crystal, theory, remark, result
orthorhombic BiTi8O7(010) with a tantalum nitride (10-11) (P-6m2) overlayer, r2SCAN+rVV10, -, work of separation W_sep 3.45 J/m^2; shortest nearest-neighbor distance across the interface 2.20 Å; Φ(film) − Φ(substrate) 0.843 eV
trigonal lanthanum oxyselenide (01-11) with a trigonal platinum diselenide (0001) overlayer, r2SCAN+rVV10, this method failed a lab check: work of separation, work of separation W_sep 0.387 J/m^2
gold(111)–strontium orthotitanate (001) (K2NiF4 type) interface, r2SCAN+rVV10, this method failed a lab check: a work of adhesion's change between two substrates, work of separation W_sep 0.83 J/m^2; work of adhesion (limited to the metal's work of cohesion) 0.83 J/m^2; contact angle θ 109 °
orthorhombic Bi2TeO6(111) with an α-Al(111) overlayer, r2SCAN+rVV10, this method failed a lab check: work of separation, work of separation W_sep 3.45 J/m^2
P63mc GaN(10-10) on C2/c GdNbO4(110), r2SCAN+rVV10, -, work of separation W_sep 1.53 J/m^2; shortest nearest-neighbor distance across the interface 1.88 Å; interfacial dipole 1.94 eV
orthorhombic disilicon dinitride oxide (110) with a hexagonal BaAg5(11-21) overlayer, r2SCAN+rVV10, this method failed a lab check: work of separation, work of separation W_sep 1.78 J/m^2
spinel zinc rhodium oxide (100) with a tetragonal lanthanum oxyfluoride (001) overlayer, r2SCAN+rVV10, -, work of separation W_sep 1.88 J/m^2; shortest nearest-neighbor distance across the interface 2.03 Å; interfacial dipole 0.115 eV
"P63mc AlN(11-20) on P2/c Lu2WO6(101), fit 2", r2SCAN+rVV10, -, work of separation W_sep 3.21 J/m^2; shortest nearest-neighbor distance across the interface 1.70 Å; interfacial dipole -0.790 eV
cubic zirconia(110) with a cubic silicon(100) overlayer, r2SCAN+rVV10, -, work of separation W_sep 1.62 J/m^2; shortest nearest-neighbor distance across the interface 1.66 Å; interfacial dipole 2.19 eV
trigonal V6C5(0001) with a bcc lithium(111) overlayer, r2SCAN+rVV10, -, work of separation W_sep 2.96 J/m^2; shortest nearest-neighbor distance across the interface 2.07 Å; Φ(film) − Φ(substrate) -2.62 eV
tetragonal copper gallium sulfide (110) with a hexagonal vanadium aluminum carbide (0001) overlayer, r2SCAN+rVV10, this method failed a lab check: work of separation, work of separation W_sep 3.02 J/m^2
rhombohedral RbLaO2(10-14) with an α-Ta(110) overlayer, r2SCAN+rVV10, this method failed a lab check: work of separation, work of separation W_sep 1.43 J/m^2
P63/mmc WSe2(0001) on Pmc21 AlGaN2(100) [wurtzite (11-20)], r2SCAN+rVV10, -, work of separation W_sep 0.38 J/m^2; shortest nearest-neighbor distance across the interface 3.15 Å; interfacial dipole -0.30 eV
tetragonal chromium dioxide (100) with an orthorhombic platinum silicide (011) overlayer, r2SCAN+rVV10, -, work of separation W_sep 2.22 J/m^2; shortest nearest-neighbor distance across the interface 1.62 Å; Φ(film) − Φ(substrate) -1.49 eV
cubic polonium dioxide (110) with an orthorhombic germanium selenide (001) overlayer, r2SCAN+rVV10, -, work of separation W_sep 0.18 J/m^2; shortest nearest-neighbor distance across the interface 1.74 Å; interfacial dipole 0.36 eV
orthorhombic Si2CN4(100) with a fcc platinum(111) overlayer, r2SCAN+rVV10, this method failed a lab check: work of separation, work of separation W_sep 1.77 J/m^2
cubic ScPtSb(110) with a cubic zirconium dodecaboride (110) overlayer, r2SCAN+rVV10, this method failed a lab check: work of separation, work of separation W_sep 2.53 J/m^2
Fm-3m Ar(100) on Cmcm InPO4(011), r2SCAN+rVV10, -, work of separation W_sep 0.173 J/m^2; shortest nearest-neighbor distance across the interface 3.05 Å; interfacial dipole -0.620 eV
Fm-3m Rb2O(110) on Pa-3 PtAs2(110), r2SCAN+rVV10, -, work of separation W_sep 1.19 J/m^2; shortest nearest-neighbor distance across the interface 1.74 Å; interfacial dipole -2.94 eV
monoclinic hafnium oxide (11-1) with a cubic zirconium nitride (100) overlayer, r2SCAN+rVV10, this method failed a lab check: work of separation, work of separation W_sep 1.34 J/m^2
cadmium(0001)–Sr-terminated strontium stannate (010) (orthorhombic perovskite type) interface, r2SCAN+rVV10, this method failed a lab check: a work of adhesion's change between two substrates, work of separation W_sep 0.70 J/m^2; work of adhesion (limited to the metal's work of cohesion) 0.70 J/m^2; contact angle θ 58 °
monoclinic lutetium niobate (010) with a cubic indium oxide (100) overlayer, r2SCAN+rVV10, -, work of separation W_sep 1.34 J/m^2; shortest nearest-neighbor distance across the interface 2.18 Å; interfacial dipole 0.29 eV
cubic iron(111) with an AlB2-type yttrium disilicide (11-20) overlayer, r2SCAN+rVV10, -, work of separation W_sep 3.67 J/m^2; shortest nearest-neighbor distance across the interface 2.31 Å; Φ(film) − Φ(substrate) -0.0359 eV
rhodium(111)–Sr-terminated strontium zirconate (010) (orthorhombic perovskite type) interface, r2SCAN+rVV10, this method failed a lab check: a work of adhesion's change between two substrates, work of separation W_sep 1.18 J/m^2; work of adhesion (limited to the metal's work of cohesion) 1.18 J/m^2; contact angle θ 124 °